Simulation summary

| Compound | Space group | Theory | Remark | Result |
|---|---|---|---|---|
| Li$_2$TlInS$_4$ | I-4, no. 82 | r2SCAN | - | electron effective mass in the ab plane 0.35 m_0; conduction-band effective mass along c 0.44 m_0 |
| GaHfMoO$_6$ | P4$_2$nm, no. 102 | r²SCAN+U | - | E$_{hull}$ 49 meV/atom; density 7.23 g/cc; formation enthalpy with spin-orbit coupling -2.620 eV atom⁻¹ |
| TlAlF$_4$ | P4/mmm, no. 123 | a fit to the RPA's screening (on r²SCAN's bands) | - | inverse screening radius 1.35 Å⁻¹ |
| amorphous aluminum yttrium oxide (Y/(Al+Y) = 0.21) | - | r²SCAN+rVV10 | a learned potential made the glass | average Born effective charge of Al 2.73 e; average Born effective charge of O -1.94 e; average Born effective charge of Y 3.60 e |